Computed values

| Formula | Symmetry | Method | Remark | Bulk modulus [GPa] | experimental value |
|---|---|---|---|---|---|
| Rh | - | HSEsol | - | 322 | bulk modulus = 266.5 GPa (300 K) |
| GaLaMgTe4 | No. 62 | r2SCAN+rVV10 | - | 37 | - |
| AlAsSe3 | No. 12 | r2SCAN+rVV10 | - | 22 | - |
| IrTi2 | No. 140 | PET-MAD-S 1.6 (machine-learned potential) | doubtful: the cell is unstable against strain in DFT | 144 | - |
| Ba2SrFeO6 | Fm-3m | r²SCAN | - | 113 | - |
| BeTe2Zn | No. 31 | r2SCAN+rVV10 | - | 56 | - |
| Ge3IrV12 | No. 47 | r²SCAN | - | 211 | - |
| Hf2Mn3Mo | No. 166 | r²SCAN | - | 153 | - |
| AuIn2Pd2 | No. 156 | PET-OMat-S (machine-learned potential) | - | 93 | - |
| Sr2GaRhO5 | Cmc21 | r²SCAN | - | 109 | - |
| CrIrPd6 | No. 123 | r²SCAN | doubtful | 190 | - |
| CdMn3O4 | No. 47 | MACE-MPA-0 (machine-learned potential) | not the ground state | 162 | - |